DFT results

## yttrium manganese oxide (Y3MnO7) (C222_1)
r2SCAN+U results
K0: 156 GPa

## V-Mn-Fe compound V4MnFe3 (Im-3m)
r2SCAN results
K0: 113 GPa

## caesium sulphate (Cs2SO4) (Pnma)
r2SCAN results
K0: 27 GPa
experiment: bulk modulus 28.4 GPa

## iridium silicide (Ir2Si) (Fm-3m)
r2SCAN results
K0: 277 GPa